When SrLaAuS3 (Cmcm) is calculated with r2SCAN meta-GGA, the E$_f$ is -1.85 eV per atom.
When ordered Tl$_2$Te$_{0.5}$S$_{0.5}$ (C2/c) is calculated with r2SCAN+rVV10, the closest Tl–S contact distance is 2.89 angstrom and the closest Tl–Te contact distance is 3.22 angstrom.
When YSb$_2$ (Cmce) is calculated with r2SCAN+rVV10, the reflectance at a wavelength of 450 nm is 43 %, the reflectance at a wavelength of 550 nm is 44 %, the reflectance at a wavelength of 633 nm is 48 % and the reflectance at a wavelength of 650 nm is 49 %.
We ran HSE06+D3 on Cu$_2$SnTeSe$_2$ (Cmc2$_1$) and found that its theoretical smallest direct band-gap energy E$_g$,dir is 0.72 eV, its ρ$_{calc}$ is 6.13 g/cc and its E$_{compound}$ − E$_{competing}$ phases is 23 meV/atom.
When CrSn2F6 (P-1) is calculated with r2SCAN+U+rVV10 and HSE06, the ε(0) is 9.9.
When Sm$_3$IrO$_7$ (Pm) is calculated with r2SCAN meta-GGA, the maximum sphere-projected spin moment m$_s$ without 4f moments is 0.80 μB, the average spin splitting in the highest 1 eV of occupied states is 0.013 eV, the mean spin-splitting energy over the first 1 eV of the unoccupied bands is 0.007 eV and the E(best non-AM order) − E(best AM order) is -2.2 meV per magnetic atom.
We ran r2SCAN+rVV10 on AcCuTeO$_6$ (P312) and found that its V/N is 13.8 Å3/atom.
When alpha-Bi2O2(SeO3) (Aem2) is calculated with r2SCAN+rVV10, the in-plane conduction-band effective mass is 0.76 mₑ, the electron effective mass m$_n$* (density of states) is 1.0 mₑ, the N$_c$ at 300 K is 2.7e+19 per cm³, the gap to the next-higher conduction band is 0.26 eV, the hole effective mass is 2.4 mₑ and the hole mass m$_h$ along the layers is 2.7 mₑ.
We ran r2SCAN meta-GGA on Sr$_3$Au$_9$Sn$_2$ (Immm) and found that its E$_f$ is -0.56 eV per atom.
We ran r2SCAN meta-GGA on Re3Fe (Pm-3m) and found that its ρ$_{calc}$ is 18.36 g/cc, its E$_{compound}$ − E$_{competing}$ phases is 112 meV/atom, its atomisation energy per atom is 6.71 eV per atom and its density of states at the Fermi level is 0.65 per eV per atom.
We ran HSE06 + SOC on electron transport in TiGeO$_3$ (I4/m) and found that its thermopower at 300 K for a doping level of 1e+18 cm⁻³ is -507 uV/K, its thermopower at 300 K for a doping level of 1e+19 cm⁻³ is -311 uV/K, its thermopower at 300 K for a doping level of 1e+20 cm⁻³ is -137 uV/K and its thermopower at 300 K for a doping level of 1e+21 cm⁻³ is -27 uV/K.
When V$_2$MoO$_8$ (Cmm2) is calculated with evGW0@PBEsol, the theoretical direct gap E$_g$,dir is 2.905 eV.
When Ti2CoAl3 (P63/mmc) is calculated with EAM (force field) (remark: doubtful: it relaxed to a cell whose proportions differ from the given one's by over 8%), the minimum optical phonon frequency ω$_{min}$ at the Γ point (imaginary modes negative) is -60.74 cm-1.
When YNi4In (Cmmm) is calculated with r2SCAN meta-GGA, the imaginary dielectric function ε$_2$ (interband only) at 0.5 eV is 89, the imaginary dielectric function ε$_2$ (interband only) at 0.75 eV is 48, the imaginary dielectric function ε$_2$ (interband only) at 1 eV is 38, the imaginary dielectric function ε$_2$ (interband only) at 1.25 eV is 33, the imaginary dielectric function ε$_2$ (interband only) at 1.5 eV is 25 and the imaginary dielectric function ε$_2$ (interband only) at 2 eV is 17.
When holes in BaSr2S3 (P-3m1) is calculated with r2SCAN + SOC, the thermopower at 300 K for a doping level of 1e+18 cm⁻³ is 552 uV/K, the thermopower at 300 K for a doping level of 1e+19 cm⁻³ is 357 uV/K, the thermopower at 300 K for a doping level of 1e+20 cm⁻³ is 182 uV/K and the thermopower at 300 K for a doping level of 1e+21 cm⁻³ is 69 uV/K.
We ran DFT (PBEsol) on Mg$_3$Y$_3$Pt$_2$Al (P31m) and found that its electronic DOS in a window of about ±0.4 eV centered on the Fermi energy is 0.685 states/eV per atom.